Simulation summary

Formula; Symmetry; Functional; Result
As₃SbSe₃Te₃; #8; GGA-PBEsol; "unit cell volume 516.5 Å³; number of atoms in the cell 20"
Pb2BiNbO6; Amm2; GGA-PBE; volume of the unit cell (20 atoms) 365.5 Å³
AgRuO₄F; #12; r²SCAN; "cell volume V 472.1 Å³; number of atoms in the cell 28"
Ni₄Cu₅Sn₃; #156; GGA-PBEsol; unit cell volume (12 atoms) 157.6 Å³
Sm2Te3; Pnma; r²SCAN; unit cell volume (20 atoms) 640.8 Å³
Ca2Pt4Sn3; Cmce; r²SCAN; "cell volume V (Z = 4) 740.5 Å³; volume per atom 20.57 Å³"
NaCl-type rubidium bromide; -; RPBE; unit cell volume (8 atoms) 381.7 Å³
TaMoN₂; #187; r²SCAN; unit cell volume (4 atoms) 41.80 Å³
As2O5; P212121; GGA-PBE; "cell volume V (Z = 4) 358.4 Å³; volume per atom 12.80 Å³"
GeSiO4; P63; CHGNet 0.3.0+D3(BJ) (machine-learned potential); "cell volume 196.6 Å³; number of atoms in the cell 12"
ScUF₈; #81; r2SCAN+U; "volume of the conventional unit cell 116.5 Å³; number of formula units Z 1; volume per atom 11.65 Å³"
Ti₃Ru; #123; PET-OMat-S (machine-learned potential); "conventional cell volume 63.50 Å³; number of formula units Z 1"
Mn₃PtN; #166; GGA-PBEsol; volume of the unit cell (hexagonal axes, 15 atoms) 165.0 Å³
CuWMoAl; #216; SevenNet-l3i5 (machine-learned potential); "unit-cell volume 236.9 Å³; number of atoms in the cell 16"
PdPtHf₁₅Ti₇O₄₈; #35; r2SCANh; "unit cell volume 1685 Å³; number of formula units Z 2"
Th₂ScAl₃; #194; r²SCAN; unit cell volume (Z = 2) 277.1 Å³